crystal; space group; theory; result; measured
cubic yttrium sesquioxide (Y2O3); -; r²SCAN; "vibrational entropy (50 K) 4.5 J/(mol K); vibrational entropy (100 K) 20.5 J/(mol K); vibrational entropy (200 K) 62.0 J/(mol K); vibrational entropy (298 K) 98.5 J/(mol K); vibrational entropy (600 K) 176.0 J/(mol K); vibrational entropy (1000 K) 237.5 J/(mol K)"; standard entropy 99 J/(mol K) (cubic, 298 K)
Ge1 Mo6 Sn1; Pm-3; PET-OMAD-S (machine-learned potential); "mean linear thermal expansion coefficient at 300 K 6.447 10⁻⁶/K; mean Grüneisen parameter at 300 K 1.788; heat capacity at constant pressure at 300 K 187.36 J/(mol K); entropy at 298.15 K 232.48 J/(mol K)"; -
Nb7 Ta3; C2/m; r²SCAN; "energy above hull 5 meV/atom; cohesive energy 6.89 eV/atom; states at Fermi level 1.33 per eV per atom; unenhanced Sommerfeld coefficient 31.4 mJ/(mol K²); density 10.99 g/cm³; formation energy with spin-orbit coupling -0.002 eV/atom"; Nb0.7Ta0.3 (alloy, Im-3m): Sommerfeld coefficient 6.75 mJ/(mol K²)
Fe6 La12 Sn1; Im-3; r²SCAN; "energy above hull 153 meV/atom; cohesive energy 4.09 eV/atom; states at Fermi level 0.95 per eV per atom; unenhanced Sommerfeld coefficient 42.4 mJ/(mol K²); density 6.41 g/cm³; formation energy with spin-orbit coupling 0.034 eV/atom"; -
Ag1 S4 Ta2; P3m1; r2SCAN+rVV10; "energy above hull 24 meV/atom; cohesive energy 5.62 eV/atom; states at Fermi level 0.35 per eV per atom; unenhanced Sommerfeld coefficient 5.81 mJ/(mol K²); density 7.61 g/cm³; formation energy with spin-orbit coupling -1.021 eV/atom"; -
Al4 Ca1 Rh1 Si2; P4/mmm; PET-OMAD-S (machine-learned potential); "lowest optical phonon at the zone centre (negative if imaginary) 111.0 cm⁻¹; mean linear thermal expansion coefficient at 300 K 12.92 10⁻⁶/K; mean Grüneisen parameter at 300 K 1.607; heat capacity at constant pressure at 300 K 181.60 J/(mol K); entropy at 298.15 K 207.28 J/(mol K)"; -
Mo1 Ni4 V1; Pmmn; PBEsol+DMFT; electronic heat capacity coefficient γ 15.222 mJ/(mol K²); -
fcc elemental rhodium (Rh); -; PBEsol+DMFT; electronic heat capacity coefficient γ 3.685 mJ/(mol K²); Sommerfeld coefficient 4.7 mJ/(mol K²) (fcc)